DFT results

With r2SCAN+rVV10, we obtain for MnSi2Bi (P2/m) a formation enthalpy of -0.1 eV/atom.